Calculated properties

* potassium uranate (K2UO4) (space group I4/mmm): hybrid DFT (HSE06) unit-cell volume 248.6 Å³, number of atoms in the cell 14, volume per atom 17.76 Å³